{"formula": "ordered Mg0.5Zn0.5S", "sg": "Pmc21", "case": "p-type conduction", "xc": "r²SCAN+SOC", "Seebeck coefficient α for a doping density of 1e+18/cm³ at 600 K [uV/K]": 729, "Seebeck coefficient α for a doping density of 1e+19/cm³ at 600 K [uV/K]": 531, "Seebeck coefficient α for a doping density of 1e+20/cm³ at 600 K [uV/K]": 335, "Seebeck coefficient α for a doping density of 1e+21/cm³ at 600 K [uV/K]": 154}
{"formula": "LaYCu2O2Te2", "sg": "P4mm", "case": "p-type conduction", "xc": "r²SCAN+SOC", "Seebeck coefficient α for a doping density of 1e+18/cm³ at 600 K [uV/K]": 568, "Seebeck coefficient α for a doping density of 1e+19/cm³ at 600 K [uV/K]": 373, "Seebeck coefficient α for a doping density of 1e+20/cm³ at 600 K [uV/K]": 201, "Seebeck coefficient α for a doping density of 1e+21/cm³ at 600 K [uV/K]": 87}
{"formula": "TeSe3O", "sg": "P1", "case": "electrons", "xc": "HSE06+SOC", "Seebeck coefficient α for a doping density of 1e+18/cm³ at 600 K [uV/K]": -685, "Seebeck coefficient α for a doping density of 1e+19/cm³ at 600 K [uV/K]": -487, "Seebeck coefficient α for a doping density of 1e+20/cm³ at 600 K [uV/K]": -292, "Seebeck coefficient α for a doping density of 1e+21/cm³ at 600 K [uV/K]": -113}
{"formula": "ordered In0.5Al0.5Se", "sg": "I4/mcm", "case": "electrons in the conduction band", "xc": "r²SCAN+SOC", "remark": "The undoped crystal's own electrons and holes change the coefficient by 10 μV/K or more up to 10²⁰ per cm³ at 300 K, up to 10²⁰ at 600 K and up to 10²⁰ at 900 K, and the second set's often at heavier doping and lower temperature too. Those values, of which some even have their sign reversed, hang on the overlap, and on giving electrons and holes the same relaxation time. r2SCAN can close a real gap. HSE06 gives these bands no gap", "Seebeck coefficient α for a doping density of 1e+18/cm³ at 600 K [uV/K]": 0, "Seebeck coefficient α for a doping density of 1e+19/cm³ at 600 K [uV/K]": -1, "Seebeck coefficient α for a doping density of 1e+20/cm³ at 600 K [uV/K]": -9, "Seebeck coefficient α for a doping density of 1e+21/cm³ at 600 K [uV/K]": -13}
{"formula": "8H-ZnS", "case": "electrons in the conduction band", "xc": "r²SCAN+SOC", "Seebeck coefficient α for a doping density of 1e+18/cm³ at 600 K [uV/K]": -379, "Seebeck coefficient α for a doping density of 1e+19/cm³ at 600 K [uV/K]": -195}
{"formula": "LaSiO3F", "sg": "P-62c", "case": "p-type conduction", "xc": "HSE06+SOC", "Seebeck coefficient α for a doping density of 1e+18/cm³ at 600 K [uV/K]": 765, "Seebeck coefficient α for a doping density of 1e+19/cm³ at 600 K [uV/K]": 566, "Seebeck coefficient α for a doping density of 1e+20/cm³ at 600 K [uV/K]": 369, "Seebeck coefficient α for a doping density of 1e+21/cm³ at 600 K [uV/K]": 175}
{"formula": "Sr3Mg2Cu2Sb4", "sg": "P-3m1", "case": "p-type conduction", "xc": "r²SCAN+SOC", "remark": "The undoped crystal's own electrons and holes change the coefficient by 10 μV/K or more up to 10¹⁸ per cm³ at 600 K and up to 10¹⁹ at 900 K, and the second set's often at heavier doping and lower temperature too. Those values hang on the gap, and on giving electrons and holes the same relaxation time. r2SCAN usually makes a gap too narrow. HSE06 gives these bands a gap of 0.60 eV", "Seebeck coefficient α for a doping density of 1e+18/cm³ at 600 K [uV/K]": 194, "Seebeck coefficient α for a doping density of 1e+19/cm³ at 600 K [uV/K]": 208, "Seebeck coefficient α for a doping density of 1e+20/cm³ at 600 K [uV/K]": 89}
{"formula": "ordered ZrSe0.5S1.5", "sg": "C2/m", "case": "p-type conduction", "xc": "r²SCAN+SOC", "remark": "The undoped crystal's own electrons and holes change the coefficient by 10 μV/K or more up to 10¹⁹ per cm³ at 900 K, and the second set's often at heavier doping and lower temperature too. Those values hang on the gap, and on giving electrons and holes the same relaxation time. r2SCAN usually makes a gap too narrow. HSE06 gives these bands a gap of 1.26 eV", "Seebeck coefficient α for a doping density of 1e+18/cm³ at 600 K [uV/K]": 640, "Seebeck coefficient α for a doping density of 1e+19/cm³ at 600 K [uV/K]": 445, "Seebeck coefficient α for a doping density of 1e+20/cm³ at 600 K [uV/K]": 258, "Seebeck coefficient α for a doping density of 1e+21/cm³ at 600 K [uV/K]": 91}